First-principles data

Formula, Space group, Method, Result
Cs1 P1 Zn1, Cmce, r²SCAN+rVV10, total magnetic moment per formula unit 0.00 μB
Nb1 P1 Se1, Immm, r2SCAN, M_tot 0.00 μB per formula unit
Bi1 Se5 Sr2 Y1, P4/mmm, r2SCAN, magnetic moment 0.00 μB per formula unit
S5 Si2, I4_1/acd, r²SCAN+rVV10, M_tot 0.00 μB per formula unit